DFT results

Calculations on MnGeO$_4$ (space group I4$_1$md) with DFT-HSE06 yield a computed least direct gap of 2.82 eV. With r2SCAN+U, we obtain for Ba2CrO3Cl (space group P4/nmm) a computed least direct gap of 2.03 eV.